Simulation summary

Calculations on Li₃SCl in P6₃mc with r2SCAN meta-GGA yield a volume of the unit cell of 178.3 Å³, a number of atoms in the cell of 10 and a volume per atom of 17.83 Å³.
Calculations on A15 Nb with r2SCAN meta-GGA yield a volume of the conventional unit cell of 147.8 Å³ and a number of atoms in the cell of 8.
With r²SCAN-L, we obtain for Ba₂LaTaO₆ in R-3 a unit cell volume (hexagonal axes, 30 atoms) of 485.7 Å³.
Calculations on MgAg₃ in Pmmn with EAM (force field) yield a conventional cell volume of 146.1 Å³ and a number of formula units Z of 2.
Calculations on Ta₃Ir₅ in Amm2 with HSE06 hybrid DFT yield a unit cell volume (16 atoms) of 244.2 Å³.
Calculations on MgMoO4 in Cmcm with r2SCAN meta-GGA yield a unit cell volume of 312.5 Å³ and a number of atoms in the cell of 24.
With r2SCAN meta-GGA, we obtain for InW₄O₄ in R-3m a unit-cell volume (hexagonal axes) of 850.0 Å³, a number of formula units Z of 6 and a volume per atom of 15.74 Å³.
Calculations on Tl₂PdBr₂Cl₂ in Cmmm with r²SCAN+rVV10 yield a volume of the unit cell of 435.8 Å³ and a number of atoms in the cell of 14.